Computed values

r²SCAN+rVV10 shifted to the HSE06 gap run on GdBrF₂ in No. 166 finished: refractive index at long wavelengths = 1.75, electronic permittivity = 3.07, refractive index at 589 nm = 1.77, birefringence at long wavelengths = 0.008, birefringence at 589 nm = 0.009, Abbe number = 58
r²SCAN+rVV10 shifted to the HSE06 gap run on Tl₃SeF in No. 11 finished: refractive index at long wavelengths = 3.08, electronic permittivity = 9.49, refractive index at 589 nm = 3.68, birefringence at long wavelengths = 0.384, birefringence at 589 nm = 0.747, onset of direct absorption at 1 per μm = 1.48 eV
r²SCAN shifted to the HSE06 gap run on Ac3CrN5 in I4/mcm finished: refractive index at long wavelengths = 2.85, electronic permittivity = 8.11, refractive index at 589 nm = 3.20, birefringence at long wavelengths = 0.084, birefringence at 589 nm = 0.216, onset of direct absorption at 1 per μm = 1.92 eV
r²SCAN shifted to the HSE06 gap run on HgGeTeO₆ in No. 149 finished: refractive index at long wavelengths = 2.00, electronic permittivity = 4.01, refractive index at 589 nm = 2.06, birefringence at long wavelengths = 0.020, birefringence at 589 nm = 0.014, onset of direct absorption at 1 per μm = 3.45 eV
r²SCAN shifted to the HSE06 gap run on β-OsP4 in P-1 finished: refractive index at long wavelengths = 3.65, electronic permittivity = 13.4, refractive index at 589 nm = 4.14, birefringence at long wavelengths = 0.124, birefringence at 589 nm = 0.215, onset of direct absorption at 1 per μm = 2.30 eV
r²SCAN shifted to the HSE06 gap run on RbFe2S3 in Cmcm finished: refractive index at long wavelengths = 2.39, electronic permittivity = 5.71, refractive index at 589 nm = 2.72, birefringence at long wavelengths = 0.437, birefringence at 589 nm = 0.631, onset of direct absorption at 1 per μm = 2.50 eV
r²SCAN+U shifted to the HSE06 gap run on SrCuCoF6 in C2 finished: refractive index at long wavelengths = 1.47, electronic permittivity = 2.17, refractive index at 589 nm = 1.49, birefringence at long wavelengths = 0.043, birefringence at 589 nm = 0.048, Abbe number = 52
r²SCAN shifted to the HSE06 gap+SOC run on HgBeTe₂ in No. 33 finished: refractive index at long wavelengths = 2.96, electronic permittivity = 8.76, refractive index at 589 nm = 3.47, birefringence at long wavelengths = 0.125, birefringence at 589 nm = 0.217, onset of direct absorption at 1 per μm = 1.85 eV
r²SCAN+rVV10 shifted to the HSE06 gap run on Ca6Sb2AsP in P21/c finished: refractive index at long wavelengths = 2.81, electronic permittivity = 7.88, refractive index at 589 nm = 3.59, birefringence at long wavelengths = 0.061, birefringence at 589 nm = 0.133, onset of direct absorption at 1 per μm = 1.99 eV
r²SCAN+rVV10 shifted to the HSE06 gap run on C₆H₂₄Br₂N₄O₂ in No. 14 finished: refractive index at long wavelengths = 1.63, electronic permittivity = 2.65, refractive index at 589 nm = 1.65, birefringence at long wavelengths = 0.044, birefringence at 589 nm = 0.047, Abbe number = 51
r²SCAN+rVV10 shifted to the HSE06 gap run on Cs₂Na₂TiTe₄ in No. 21 finished: refractive index at long wavelengths = 2.20, electronic permittivity = 4.83, refractive index at 589 nm = 2.53, birefringence at long wavelengths = 0.099, birefringence at 589 nm = 0.166, onset of direct absorption at 1 per μm = 2.29 eV
r²SCAN shifted to the HSE06 gap run on K₃TmF₆ in No. 14 finished: refractive index at long wavelengths = 1.40, electronic permittivity = 1.95, refractive index at 589 nm = 1.40, birefringence at long wavelengths = 0.004, birefringence at 589 nm = 0.004, Abbe number = 100